Calculated properties

Ca(NH3)2Cl2 in Imma; r2SCAN+rVV10; energy above the convex hull: 0.0 meV per atom; cohesive energy per atom: 3.67 eV/atom; density ρ: 1.69 g/cm³
Cd2SnCl8 in I-42m; r2SCAN+rVV10; energy above the convex hull: 68 meV per atom; cohesive energy per atom: 2.76 eV/atom; density ρ: 3.24 g/cm³; formation energy per atom including spin-orbit coupling: -1.247 eV/atom
C12H16Cl2O2 in P2_1/c, monoclinic; r2SCAN+rVV10; energy above the convex hull: 174 meV per atom; cohesive energy per atom: 4.55 eV/atom; density ρ: 1.45 g/cm³
C9H6AuClN3PS3 in P-1, triclinic; r2SCAN+rVV10; energy above the convex hull: 363 meV per atom; cohesive energy per atom: 4.75 eV/atom; density ρ: 2.61 g/cm³; formation energy per atom including spin-orbit coupling: 0.072 eV/atom
Cs3SmF6 in C2/m, monoclinic; r²SCAN (remark: 4f levels left out); energy above the convex hull: 17 meV per atom; density ρ: 4.48 g/cm³
Na2EuMgSb2 in Pmc2_1, orthorhombic; r2SCAN+rVV10; energy above the convex hull: 0.0 meV per atom; cohesive energy per atom: 2.85 eV/atom; density ρ: 4.54 g/cm³; formation energy per atom including spin-orbit coupling: -0.835 eV/atom
TmH2Cl in R-3m, rhombohedral; r2SCAN+rVV10 (remark: 4f levels left out); energy above the convex hull: 0.0 meV per atom; density ρ: 6.32 g/cm³
monocalcium silicate (CaSiO3) in C2/c, monoclinic; r²SCAN; energy above the convex hull: 41 meV per atom; cohesive energy per atom: 6.29 eV/atom; density ρ: 3.09 g/cm³; vs lab value: CaSiO3 (monoclinic): density 2.92 g/cm³ (298 K)
RbAg2PS4 in I-42m; r²SCAN; energy above the convex hull: 0.0 meV per atom; cohesive energy per atom: 3.30 eV/atom; density ρ: 4.09 g/cm³
NaTcF5 in C2/c, monoclinic; r²SCAN; energy above the convex hull: 14 meV per atom; cohesive energy per atom: 4.31 eV/atom; density ρ: 3.41 g/cm³
Bi2GaTaO7 in Imma, orthorhombic; r²SCAN; energy above the convex hull: 91 meV per atom; cohesive energy per atom: 5.21 eV/atom; density ρ: 9.16 g/cm³; formation energy per atom including spin-orbit coupling: -1.912 eV/atom
FrMnAs in P4/nmm, tetragonal; r2SCAN+rVV10; energy above the convex hull: 0.0 meV per atom; density ρ: 6.56 g/cm³; formation energy per atom including spin-orbit coupling: -0.639 eV/atom